{"compound": "MnAlF5", "space_group": "Cmcm", "method": "HSE06 hybrid DFT", "calculated energy gap [eV]": 6.07}
{"compound": "Zr5Ga3O", "space_group": "P63/mcm", "method": "r2SCAN meta-GGA", "remark": "metallic, and in good metals electrons carry most of the heat", "Wiedemann–Franz electronic thermal conductivity at 300 K [W/mK]": 5.3, "bulk/shear modulus ratio": 1.66, "longitudinal wave speed cL [km s⁻¹]": 5.88, "transverse speed of sound [km s⁻¹]": 3.40, "mean sound velocity vm [km s⁻¹]": 3.77, "characteristic Debye temperature Θ [K]": 430, "glass limit of κ_lat [W/mK]": 1.0}
{"compound": "amorphous In64Sn18Zn13Si5 oxide", "method": "r2SCAN+rVV10", "remark": "a learned potential made the glass", "ρ [g/cc]": 6.52}
{"compound": "Zr4RhAl", "space_group": "I422", "method": "r2SCAN meta-GGA", "shear modulus [GPa]": 30.0, "Young modulus [GPa]": 83.0, "Poisson ratio": 0.39, "mass density [g/cc]": 6.78, "bulk modulus −V(∂P/∂V) [GPa]": 121, "universal anisotropy index A^U": 0.69}